Calculated properties

According to r²SCAN, BaSr5In2Ga2Sn4 (space group C2, #5) has a formation energy from the elements of -0.7 eV per atom.
At the r²SCAN level, Ca7Au3 (space group Pbca, #61) shows a formation energy from the elements of -0.6 eV per atom.
According to r²SCAN, BaCdO2 (space group Fdd2, #43) has a formation energy from the elements of -2.0 eV per atom.
According to r²SCAN, La4TaN5 (space group I4) has a formation energy from the elements of -1.5 eV per atom.
At the rVV10 level, Hf2Zr2Se5Te3 (space group Pm, #6) shows a formation energy from the elements of -1.1 eV per atom.
According to r²SCAN, LaAg3Ga3 (space group P2_1/m, #11) has a formation energy from the elements of -0.3 eV per atom.
According to optB88-vdW, MoPdGe (space group P-62m) (remark: doubtful: it includes the strain energy of another functional's geometry) has a formation energy from the elements of 0.0 eV per atom.
At the r²SCAN+rVV10 level, rutile niobium(IV) oxide shows a formation energy from the elements of -2.8 eV per atom. Experimentally, NbO2 (P42/mnm) has a formation enthalpy of -797 kJ/mol (rutile type).
At the GGA-PBEsol level, Re4Fe2PtCo3 (space group P4mm) (remark: doubtful) shows a formation energy from the elements of 0.2 eV per atom.
At the HSE level, LaYIrO5 (space group C2/m, #12) shows a formation energy from the elements of -2.6 eV per atom.
At the r²SCAN+rVV10 level, C12H13N3O (space group P-1, #2) shows a formation energy from the elements of -0.1 eV per atom.
According to GGA-PBEsol, GaAl4SbAs4 (space group Imm2, #44) has a formation energy from the elements of -0.3 eV per atom.